Q: What does PBEsol give for ZrTiPdIn (No. 99)?
A: The unit-cell volume (4 atoms) is 72.39 Å³.

Task: estimate the PET-OMat-S (machine-learned potential) result for rhombohedral germanium telluride.
Answer: unit-cell volume (hexagonal axes) 170.2 Å³ and number of atoms in the cell 6

Task: estimate the r2SCAN result for BiGaTeO6 (P-31c).
Answer: unit-cell volume 231.3 Å³ and number of formula units Z 2

Task: estimate the r2SCAN+U result for Cu3RuO6 (R-3).
Answer: unit-cell volume (hexagonal axes) 616.8 Å³ and number of formula units Z 6

Q: What does MACE-MPA-0 (machine-learned potential) give for KAlSn₂O₆ (No. 123)?
A: The unit-cell volume is 131.0 Å³ and the number of atoms in the cell is 10.

Q: What does HISS+SOC give for PdIn₂ (No. 140)?
A: The unit-cell volume is 244.9 Å³ and the number of formula units Z is 4.

Task: estimate the HSE03 result for Y3GaSe2 (Immm).
Answer: unit-cell volume (12 atoms) 294.6 Å³

Task: estimate the PBE result for A15 V₃Pt (No. 223).
Answer: unit-cell volume (Z = 2) 111.1 Å³

Q: What does vdW-DF3-opt2 give for BaNb4O6 (P4/mmm)?
A: The unit-cell volume is 143.8 Å³ and the number of atoms in the cell is 11.

Task: estimate the r2SCAN result for Cs₂K₄IBr₅ (No. 65).
Answer: unit-cell volume (Z = 2) 1040 Å³

Q: What does GFN1-xTB (tight binding) give for Ge2C (I-4m2)?
A: The unit-cell volume is 193.6 Å³ and the number of atoms in the cell is 12.

Q: What does PBE+U give for Ru₂MnO₆ (No. 166)?
A: The unit-cell volume (hexagonal axes, Z = 9) is 869.1 Å³.